r²SCAN predicts that Cs3Cu2Br9 [#167] has a net magnetic moment of 0.00 μB/formula unit.

r²SCAN gives HfZrO [#156] a net magnetic moment of 0.00 μB/formula unit.

r²SCAN+U+rVV10 gives Rb3CuHg2Cl9 [#12] a net magnetic moment of 0.00 μB/formula unit.

r²SCAN predicts that Fe2TiSi [#123] has a net magnetic moment of 0.00 μB/formula unit.

r²SCAN+rVV10 predicts that AcPtPb [#187] has a net magnetic moment of 0.00 μB/formula unit.

r²SCAN predicts that Zr2CoPdCu [#11] has a net magnetic moment of 0.00 μB/formula unit.

r²SCAN+U gives NaCr3O8 [#12] a net magnetic moment of 0.00 μB/formula unit.

HSE gives rutile vanadium(IV) oxide [#136] a net magnetic moment of 1.00 μB/formula unit.

rev-vdW-DF2 predicts that BiCuSnO2S [#129] has a net magnetic moment of 0.00 μB/formula unit.

r²SCAN gives TlCuF5 [#15] a net magnetic moment of 0.00 μB/formula unit.

r²SCAN predicts that Ta3VW2 [P4/mmm] has a net magnetic moment of 0.00 μB/formula unit.

r²SCAN predicts that La2MnAlS6 [#14] has a net magnetic moment of 0.00 μB/formula unit.

GGA-PBE predicts that Mn3Fe2B2 [#38] has a net magnetic moment of 8.74 μB/formula unit.

r²SCAN predicts that K2LiTlF6 [#87] has a net magnetic moment of 0.00 μB/formula unit.

r²SCAN gives SmZnGe [#194] (remark: 4f moments left out) a net magnetic moment of 0.00 μB/formula unit.

r²SCAN gives rutile-type zirconium(IV) oxide a net magnetic moment of 0.00 μB/formula unit.